Computed values

- As2MnO6 [P-31m, trigonal]: r2SCAN+U largest atomic moment 4.34 μB, magnetisation 0.00 T, lead of parallel spins over the best other order -4 meV per magnetic atom
- AsMnNi [Cmc2_1, orthorhombic]: r²SCAN largest atomic moment 3.99 μB, magnetisation 1.11 T, size of the spin polarisation at Fermi level 78 %, lead of parallel spins over the best other order 26 meV per magnetic atom
- Ce3InN [Pm-3m, cubic]: GGA-PBE largest atomic moment 0.65 μB, magnetisation 0.23 T, size of the spin polarisation at Fermi level 25 %, lead of parallel spins over the best other order 25 meV per magnetic atom
- Li3Mn3O8Rb2 [C222, orthorhombic]: r2SCAN+U largest atomic moment 3.02 μB, magnetisation 0.00 T, lead of parallel spins over the best other order -131 meV per magnetic atom